First-principles data

monoclinic V3MoS8 in Cm by r²SCAN+rVV10 => phonon cut-off frequency ν_max 442 cm⁻¹, average phonon frequency 278 cm⁻¹, Debye temp. (from avg. phonon frequency) 534 K, widest gap in the phonon density of states 0 cm⁻¹, ZPVE 51.7 meV atom⁻¹, gravimetric heat capacity at constant volume (298 K) 0.504 kJ/(kg K)
NaMg(SO4)F·2H2O in P21/m by r2SCAN => phonon cut-off frequency ν_max 3639 cm⁻¹, maximum longitudinal phonon frequency at the Gamma point 3639 cm⁻¹, average phonon frequency 800 cm⁻¹, Debye temp. (from avg. phonon frequency) 1534 K, widest gap in the phonon density of states 1689 cm⁻¹, ZPVE 148.7 meV atom⁻¹